Formula & Symmetry & Method & Result \\
\hline
α-NaFeO2-type SrHfN$_2$ & R$\bar{3}$m & DFT (r2SCAN) & conventional cell volume (hexagonal axes, 12 atoms) 171.2 Å³ \\
Ga2In3BAsSb5 & Pmm2 & PET-OMAD-S (machine-learned potential) & cell volume 339.3 Å³; number of atoms in the cell 12 \\
monoclinic Fr$_5$KH$_6$ & C2/m & r²SCAN+rVV10 & volume of the conventional unit cell (Z = 2) 743.5 Å³ \\
tetragonal BaSrTa$_2$O$_6$ & P4/mmm & MACE-MPA-0 (machine-learned potential) & conventional cell volume 137.5 Å³; number of atoms in the cell 10; volume per atom 13.75 Å³ \\